First-principles data

r2SCAN run on FeMn₄BaGeAs₂ (space group P4/mmm) finished: volume of the conventional unit cell (Z = 1) = 169.3 Å³
PET-OMAD-S (machine-learned potential) run on NbN (space group Pm-3m) finished: volume of the unit cell = 75.12 Å³, number of atoms in the cell = 6
r2SCAN run on ThCe₂CaN₄ (space group I4/mmm) finished: unit cell volume (16 atoms) = 266.4 Å³, volume per atom = 16.65 Å³
PBEsol run on Cd₄CsAs₃ (space group P4/mmm) finished: conventional cell volume (Z = 1) = 214.9 Å³
vdW-DF2 run on ZnAu₃La₄ (space group Pmm2) finished: unit cell volume (Z = 1) = 245.6 Å³
r2SCAN+rVV10 run on Cd₃Mg₃Ag₄Li₂F₁₈ (space group P4/mbm) finished: cell volume V = 705.6 Å³, number of atoms in the cell = 60
r2SCAN run on Al₄CoBa (space group Pmma) finished: unit cell volume (12 atoms) = 246.5 Å³, volume per atom = 20.54 Å³
PET-OMat-S (machine-learned potential) run on Cr₂Mn₃Ta (space group Cmmm) finished: unit cell volume = 148.0 Å³, number of formula units Z = 2, volume per atom = 12.33 Å³